Simulation summary

monoclinic ZnSn3P4O14 (space group P21/c); DFT-r2SCAN; formation energy -2.00 eV/atom
WRuPt4 (space group C2/m); DFT-r2SCAN (remark: metallic, and in good metals electrons carry most of the heat); bulk over shear modulus 2.21; longitudinal sound speed 4.91 km/s; transverse sound speed 2.61 km/s; mean sound speed 2.91 km/s; Debye temperature 352 K; minimum lattice thermal conductivity 0.93 W/(m K)
monoclinic C4H4N8 (space group P21/c); DFT-r2SCAN; magnetic moment 0.00 μB/atom
rhombohedral NbTaK2O6 (space group R3m); DD-RSH-CAM with spin-orbit coupling; calculated excess of the least direct gap over the band gap by DD-RSH-CAM 0.00 eV
monoclinic Zn3Pt4Zr2 (space group C2/m); DFT-r2SCAN; states at the Fermi level 0.30 per eV per atom
Gd2AsO2 (space group I4/mmm); DFT-HSE06 (remark: without LO-TO splitting); highest zone-center phonon 542 cm-1
RbRuCl6 (space group R-3m); r²SCAN+rVV10; formation energy -1.15 eV/atom
orthorhombic PtRh2W (space group Ama2); DFT-r2SCAN; resistivity times mean free path along worst axis 26.5 ×10⁻¹⁶ Ω m²
P63/mmc C(0001)/P63/mmc WS2(0001) contact; r²SCAN+rVV10 with HSE06 band edges (remark: this method failed a lab check: a barrier's change between two metals on one substrate); electron barrier 0.39 eV; hole barrier 1.11 eV
AuP2O6 (space group C2/c); r²SCAN and HSE06; highest polar longitudinal frequency 1310 cm-1
trigonal Pd3ScY2 (space group P-3m1); DFT-r2SCAN; mean Bader charge (Y) 1.66 e; mean Bader charge (Sc) 1.57 e; mean Bader charge (Pd) -1.63 e
tetragonal Al3Au4Y (space group P4/mmm); DFT-r2SCAN; interband ε2 (0.5 eV) 82; interband ε2 (0.75 eV) 49; interband ε2 (1 eV) 39; interband ε2 (1.25 eV) 30; interband ε2 (1.5 eV) 25; interband ε2 (2 eV) 16
rhombohedral Cu3K2CsAs2 (space group R-3m), 4 GPa; DFT-r2SCAN; calculated band gap 0.95 eV
Ti2TaCu3 (space group P2/m); DFT-r2SCAN; density of states within about 0.2 eV of the Fermi level 0.896 states/eV per atom; Drude plasma energy (mean over directions) 5.146 eV; resistivity times mean free path, ρλ (mean over directions) 8.329 10⁻¹⁶ Ω m²
tetragonal Ga4In3AgBa2 (space group P-4m2); DFT-r2SCAN; states at the Fermi level 0.33 per eV per atom
monoclinic Mn4Ca4O11 (space group P21); DFT-HSE06; calculated band gap 2.47 eV
rhombohedral Fe7Ti6 (space group R-3), double counting: fixed, bands: r2scan, kelvin: 600; r²SCAN+DMFT at 600 K with a fixed double counting, paramagnetic, with an assumed rate for phonons (remark: with mostly assumed scattering); resistivity at 600 K by DMFT 111 μΩ cm; Seebeck coefficient at 600 K by DMFT 16 μV/K
orthorhombic Pt3Pd4Rh (space group Pmm2); DFT-r2SCAN; shear modulus 73.0 GPa; Young's modulus 197 GPa; Poisson ratio 0.35; density 15.4 g/cm³; hydrostatic bulk modulus 217 GPa; universal anisotropy index 0.95
Rh4ZnGa3 (space group R-3m); DFT-r2SCAN; formation energy -0.73 eV/atom
NaPb2BiSe4 (space group P2/m); r²SCAN+rVV10; field gradient Vzz (Na) 0.091 ×10²¹ V/m²; field gradient's asymmetry (Na) 0.98; quadrupole coupling size (Na) 0.230 MHz; highest NQR line (Na) 0.132 MHz; field gradient Vzz (Bi) -15.9 ×10²¹ V/m²; field gradient's asymmetry (Bi) 0.02
trigonal W2TaS2Se4 (space group P3m1), 4 GPa; HSE06+D3(BJ); volume 18.2 Å³/atom
orthorhombic Mo4GaSe8 (space group Imm2); DFT-r2SCAN; energy above hull 15 meV/atom; cohesive energy 4.21 eV/atom; density 6.69 g/cm³
cubic BAs, vacancy-C pair (V_{B}–C_{As}); DFT-HSE06; net spin moment (charge 0) 2 μB; net spin moment (charge -2) 2 μB; net spin moment (charge -3) 1 μB
tetragonal Ni2CuMo (space group I4/mmm), in the MoPtNi2 lattice; DFT-PBEsol; density of states within about 0.2 eV of the Fermi level 1.235 states/eV per atom; mean Fermi velocity 1.793 10⁵ m/s; largest spin moment on one atom 0.000 μB; Drude plasma energy (mean over directions) 3.284 eV; Drude plasma energy (in the basal plane) 3.542 eV; resistivity times mean free path, ρλ (mean over directions) 10.23 10⁻¹⁶ Ω m²